Compound  Symmetry  Functional  Result
Ca3 Co1 In3 Sn2  P6̄2m  r2SCAN+SOC  orbital moments (spins along c, Co) 0.079 μB; orbital moments (spins along [120], Co) 0.109 μB
B2 Co1 Cr2  P4/mbm  r2SCAN+SOC  orbital moments (spins along c, Co) 0.047 μB; orbital moments (spins along a, Co) 0.051 μB
Cr1 Ir3  Pm3̄m  r2SCAN+SOC  orbital moments (spins along a, Cr) 0.055 μB; orbital moments (spins along a, Ir) 0.072 μB
Li2 Mn1 S6 V2  C2/m  r2SCAN+SOC  orbital moments (spins along b, V) -0.032 μB
Co1 Mn1 Rh1 Zn1  F4̄3m  r2SCAN+SOC  orbital moments (spins along [1 −1 1], Co) 0.048 μB; orbital moments (spins along [110], Co) 0.051 μB; orbital moments (spins along [110], Rh) 0.004 μB
Cr1 Ir2  Pnma  r2SCAN+SOC  orbital moments (spins along b, Cr) 0.064 μB; orbital moments (spins along a, Cr) 0.080 μB
As1 Cr1 O4  Cmmm  r2SCAN+SOC  orbital moments (spins along b, Cr) -0.022 μB; orbital moments (spins along c, Cr) -0.029 μB
Mg2Co2Ge  P4/mbm  r2SCAN+SOC  orbital moments (spins along c, Co) 0.068 μB; orbital moments (spins along a, Co) 0.061 μB
Bi1 Pd9 V2  P4/mmm  r2SCAN+SOC  orbital moments (spins along a, V) 0.023 μB
Ba1 Cu1 O2  P6₃/mmc  r2SCAN+SOC  orbital moments (spins along c, Cu) 0.052 μB; orbital moments (spins along c, O) 0.016 μB; orbital moments (spins along [0.88 1 0], Cu) 0.044 μB; orbital moments (spins along [0.88 1 0], O) -0.001 μB
Al1 Co3 Y2  P6₃/mmc  r2SCAN+SOC  orbital moments (spins along c, Co) 0.081 μB; orbital moments (spins along a, Co) 0.079 μB
Al1 B2 Cr2  Cmmm  r2SCAN+SOC  orbital moments (spins along [−0.07 1 0], Cr) 0.003 μB; orbital moments (spins along [1 0 0], Cr) 0.003 μB
Sr4As2N  I4/mmm  r2SCAN+SOC  orbital moments (spins along a, N) -0.003 μB
Co1 Hf1 Ni1 Ti1  F4̄3m  r2SCAN+SOC  orbital moments (spins along a, Hf) -0.003 μB; orbital moments (spins along a, Ti) -0.028 μB; orbital moments (spins along a, Co) 0.058 μB; orbital moments (spins along a, Ni) 0.029 μB
Co1 Mn1 N2  I4̄2d  r2SCAN+SOC  orbital moments (spins along c, Co) 0.067 μB; orbital moments (spins along c, Mn) -0.006 μB; orbital moments (spins along a, Co) 0.060 μB; orbital moments (spins along a, Mn) -0.005 μB
Pt4 Rh5 V4  I4/m  r2SCAN+SOC  orbital moments (spins along c, V) 0.009 μB; orbital moments (spins along c, Pt) 0.011 μB; orbital moments (spins along a, V) 0.014 μB